1. tetragonal MgCoSi (space group P4/nmm, no. 129): DFT-r2SCAN computed band gap 0.00 eV
2. monoclinic NSe₂Br₃ (space group C2, no. 5): r2SCAN+D4 formation energy 0.18 eV/atom
3. trigonal YAlN₂ (space group P3m1, no. 156), +1% biaxial strain in the (0001) plane: DFT-PBEsol computed smallest direct gap 2.202 eV
4. tetragonal CsNb₂HO₅ (space group P4₁2₁2, no. 92), no spin: DFT-r2SCAN volume 15.8 Å³/atom